Au3 In2 Sb2 (space group C2/m) / r2SCAN / elastic constant (C44) 18.8 GPa / elastic constant (C55) 26.7 GPa / elastic constant (C66) 17.9 GPa / elastic constant (C15) -10.5 GPa / elastic constant (C25) 0.3 GPa / elastic constant (C35) 0.4 GPa
SrGe3S4 (space group Pm) / r2SCAN / elastic constant (C44) 32.2 GPa / elastic constant (C55) 20.7 GPa / elastic constant (C66) 41.3 GPa / elastic constant (C15) 6.4 GPa / elastic constant (C25) -2.5 GPa / elastic constant (C35) 3.1 GPa
B1 C1 Ni1 Tb1 (space group P4/nmm) / r2SCAN / elastic constant (C11) 298 GPa / elastic constant (C12) 108 GPa / elastic constant (C13) 108 GPa / elastic constant (C33) 290 GPa / elastic constant (C44) 76.7 GPa / elastic constant (C66) 138 GPa
Ga2 La4 O9 (space group P2_1/c) / r2SCAN / elastic constant (C46) 1.3 GPa
BaRh3Cu2 (space group P6/mmm) / r2SCAN / elastic constant (C11) 185 GPa / elastic constant (C12) 99.9 GPa / elastic constant (C13) 92.5 GPa / elastic constant (C33) 189 GPa / elastic constant (C44) 59.6 GPa
Ba2 In1 P1 Pd6 (space group R-3m) / r2SCAN / elastic constant (C11) 123 GPa / elastic constant (C12) 63.5 GPa / elastic constant (C13) 68.5 GPa / elastic constant (C33) 98.9 GPa / elastic constant (C44) 20.4 GPa / elastic constant (C14) -9.3 GPa
Ge1 Hf1 Se4 (space group Cmc2_1) / r²SCAN+rVV10 / elastic constant (C11) 122 GPa / elastic constant (C12) 15.7 GPa / elastic constant (C13) 15.6 GPa / elastic constant (C22) 32.2 GPa / elastic constant (C23) 16.2 GPa / elastic constant (C33) 77.8 GPa
Co3 Ni1 (space group Pmm2) / r2SCAN / elastic constant (C11) 368 GPa / elastic constant (C12) 128 GPa / elastic constant (C13) 206 GPa / elastic constant (C22) 426 GPa / elastic constant (C23) 113 GPa / elastic constant (C33) 353 GPa
Nb6 Sn6 Zr1 (space group P6/mmm) / r2SCAN / elastic constant (C11) 248 GPa / elastic constant (C12) 84.7 GPa / elastic constant (C13) 49.9 GPa / elastic constant (C33) 212 GPa / elastic constant (C44) 75.1 GPa
Bi2O3 (space group Pbcn) / r²SCAN+rVV10 (remark: elastically unstable) / elastic constant (C44) 45.8 GPa / elastic constant (C55) 1.1 GPa / elastic constant (C66) -1.6 GPa
Hf1 N4 Sc5 (space group C2/m) / r2SCAN / elastic constant (C11) 322 GPa / elastic constant (C12) 79.6 GPa / elastic constant (C13) 71.7 GPa / elastic constant (C22) 339 GPa / elastic constant (C23) 61.9 GPa / elastic constant (C33) 286 GPa
As2 S2 Se1 (space group P2_1/c) / r²SCAN+rVV10 / elastic constant (C11) 21.5 GPa / elastic constant (C12) 9.4 GPa / elastic constant (C13) 18.4 GPa / elastic constant (C22) 38.8 GPa / elastic constant (C23) 15.0 GPa / elastic constant (C33) 65.1 GPa
Ge1 Na1 Nd3 S7 (space group P6_3) / r2SCAN / elastic constant (C11) 112 GPa / elastic constant (C12) 37.5 GPa / elastic constant (C13) 52.4 GPa / elastic constant (C33) 98.1 GPa / elastic constant (C44) 42.3 GPa
Al10 La1 Pd2 (space group Fmmm) / r2SCAN / elastic constant (C11) 176 GPa / elastic constant (C12) 57.5 GPa / elastic constant (C13) 63.5 GPa / elastic constant (C22) 199 GPa / elastic constant (C23) 73.5 GPa / elastic constant (C33) 140 GPa
Hf1 Ni1 Zn1 (space group P-62m) / r2SCAN / elastic constant (C11) 216 GPa / elastic constant (C12) 112 GPa / elastic constant (C13) 140 GPa / elastic constant (C33) 172 GPa / elastic constant (C44) 83.8 GPa
Ti2VMo6 (space group C2/m) / r2SCAN / elastic constant (C11) 290 GPa / elastic constant (C12) 164 GPa / elastic constant (C13) 193 GPa / elastic constant (C22) 314 GPa / elastic constant (C23) 178 GPa / elastic constant (C33) 298 GPa
Fe1 Ga3 Ge2 Sc3 (space group P-62m) / r2SCAN / elastic constant (C11) 171 GPa / elastic constant (C12) 52.1 GPa / elastic constant (C13) 62.4 GPa / elastic constant (C33) 195 GPa / elastic constant (C44) 85.5 GPa
As1 O1 Ru1 Tb1 (space group P4/nmm) / r2SCAN / elastic constant (C11) 220 GPa / elastic constant (C12) 105 GPa / elastic constant (C13) 79.9 GPa / elastic constant (C33) 129 GPa / elastic constant (C44) 40.4 GPa / elastic constant (C66) 104 GPa
Fe1 Mo1 O6 Ta1 (space group P4_2nm) / r²SCAN+U and HSE06 / elastic constant (C11) 271 GPa / elastic constant (C12) 170 GPa / elastic constant (C13) 160 GPa / elastic constant (C33) 318 GPa / elastic constant (C44) 76.1 GPa / elastic constant (C66) 183 GPa
Al1 N1 O1 Zn1 (space group Pca2_1) / r2SCAN / elastic constant (C11) 236 GPa / elastic constant (C12) 108 GPa / elastic constant (C13) 89.8 GPa / elastic constant (C22) 206 GPa / elastic constant (C23) 90.6 GPa / elastic constant (C33) 222 GPa
Cs1 O11 P3 U1 (space group P2_1/c) / r2SCAN / elastic constant (C46) 1.7 GPa
Ga1 La2 Pd6 (space group R-3m) / r2SCAN / elastic constant (C11) 171 GPa / elastic constant (C12) 82.6 GPa / elastic constant (C13) 98.9 GPa / elastic constant (C33) 152 GPa / elastic constant (C44) 32.3 GPa / elastic constant (C14) -4.0 GPa
Ca1 Ga1 Ir2 La1 (space group Imm2) / r2SCAN / elastic constant (C44) 23.4 GPa / elastic constant (C55) 34.9 GPa / elastic constant (C66) 49.2 GPa
Ba2 Pt1 Sr2 (space group C2/m) / r²SCAN+rVV10 / elastic constant (C46) -1.7 GPa